Simulation summary

## C2S (P-42m)
DFT (r2SCAN) results
total spin moment: 0.00 μB/formula unit

## rock-salt rubidium fluoride (Fm-3m)
DFT (r2SCAN) results
total spin moment: 0.00 μB/formula unit

## V2MoWO10 (P-4)
rVV10 results
remark: not the ground state
total spin moment: 2.00 μB/formula unit

## V2WRuP4 (P21)
DFT (r2SCAN) results
total spin moment: 0.00 μB/formula unit

## Ag2CoTi2S6 (C2/m)
DFT (r2SCAN) results
total spin moment: 0.00 μB/formula unit

## LaCo2BO6 (R32)
DFT-PBE results
remark: another spin order may be lower
total spin moment: 4.84 μB/formula unit

## Co3Ni3Sb2 (P4mm)
DFT-PBEsol results
remark: another spin order may be lower
total spin moment: 1.12 μB/formula unit

## CaNi5N4 (P-4m2)
DFT (r2SCAN) results
total spin moment: 2.38 μB/formula unit

## CsCuCl2 (I4/mcm)
DFT (r2SCAN) results
total spin moment: 0.00 μB/formula unit

## Co4RuAl3 (P4mm)
r2SCAN+SOC results
remark: another spin order may be lower
total spin moment: 5.91 μB/formula unit

## Sr3CrN3 (Cmcm)
DFT (r2SCAN) results
total spin moment: 0.00 μB/formula unit

## La4Sb3 (I-43d)
DFT-PBE results
total spin moment: 0.00 μB/formula unit

## Y3Rh6Ga5 (Pmmn)
DFT (r2SCAN) results
total spin moment: 0.00 μB/formula unit

## magnesia (Fm-3m)
r2SCANh results
total spin moment: 0.00 μB/formula unit

## YMnC (P42/mmc)
PBEsol+SOC results
remark: not the ground state
total spin moment: 2.38 μB/formula unit

## Ga4SnSb2Se (I-4)
r2SCAN+rVV10 results
total spin moment: 0.00 μB/formula unit

## Li2CoInO4 (C2/m)
hybrid DFT (HSE06) results
total spin moment: 0.00 μB/formula unit

## Fr2YbAgCl6 (Fm-3m)
r2SCAN+rVV10 results
total spin moment: 0.00 μB/formula unit

## Re3SnSbAs5 (Cmce)
r2SCAN+rVV10 results
total spin moment: 0.00 μB/formula unit

## CsLiInCl5 (P4/nmm)
r2SCAN+rVV10 results
total spin moment: 0.00 μB/formula unit

## CaCu7O12 (Im-3)
DFT (r2SCAN) results
total spin moment: 0.00 μB/formula unit

## chalcopyrite BeGeAs2
optB86b-vdW results
total spin moment: 0.00 μB/formula unit

## Sr2InAlO5 (Pnma)
DFT (r2SCAN) results
total spin moment: 0.00 μB/formula unit

## cesium hexafluorostannate (P-3m1)
r2SCAN+rVV10 results
total spin moment: 0.00 μB/formula unit

## Ti2PoO6 (C2/c)
r2SCANh results
total spin moment: 0.00 μB/formula unit

## Ta2SiC (P63/mmc)
DFT (r2SCAN) results
total spin moment: 0.00 μB/formula unit

## tetragonal lanthanum oxychloride (P4/nmm)
r2SCAN+D4 results
total spin moment: 0.00 μB/formula unit

## MgCoO2 (P3m1)
DFT (LDA) results
remark: not the ground state
total spin moment: 3.0 μB/formula unit

## Li3Ni4IrGa2 (R-3m)
DFT (r2SCAN) results
total spin moment: 0.00 μB/formula unit

## L21 Ru2FeSn
DFT (r2SCAN) results
total spin moment: 4.35 μB/formula unit

## Mo5Mn (P4/mmm)
DFT (r2SCAN) results
total spin moment: 1.99 μB/formula unit

## CuMg31O32 (P4/mmm)
DFT (r2SCAN) results
remark: the magnetic order is undecided
total spin moment: 1.00 μB/formula unit